First-principles data

[r2SCAN+U] Ba3Ti2VO9 (space group C2/m) (remark: has imaginary modes): most negative phonon frequency = -113 cm-1, highest lattice vibrational frequency = 759 cm-1, maximum longitudinal phonon frequency at the Gamma point = 744 cm-1
[r2SCAN+rVV10] Cl7 H15 N6 Ta2 (space group Cmcm) (remark: has imaginary modes): most negative phonon frequency = -432 cm-1, highest lattice vibrational frequency = 3528 cm-1